DFT results

[HSE06] NaFeF3 (Pnma), (100) surface, 8.5 Å film: specific surface energy = 0.5 J m⁻²
[MACE-MPA-0 (machine-learned potential)] tetragonal Pt₄Cu (#87): Hill shear modulus = 63.52 GPa, Young's modulus (Voigt–Reuss–Hill average) = 174.3 GPa, elastic tensor component C11 = 297.8 GPa, elastic tensor component C12 = 186.3 GPa, elastic tensor component C13 = 199.1 GPa, elastic tensor component C33 = 279.3 GPa
[r2SCAN] rhombohedral InAsF₆ (#148): one-dimensional rms displacement of In atoms at 0 K = 0.064 Å, one-dimensional rms displacement of As atoms at 0 K = 0.048 Å, one-dimensional rms displacement of F atoms at 0 K = 0.079 Å
[r2SCAN+U] tetragonal V₂Co₂SrO₈ (#110): bulk-to-shear modulus ratio = 2.07, speed of sound (longitudinal) = 5.82 km s⁻¹, transverse speed of sound = 3.15 km s⁻¹, Debye-averaged speed of sound = 3.52 km s⁻¹, Debye temperature = 455 K, κ_min = 1.3 W/m-K